Simulation summary

| Crystal | Space group | Theory | Net magnetic moment [μB/formula unit] |
|---|---|---|---|
| Zr3Ru4Al12 | No. 63 | r2SCAN | 0.00 |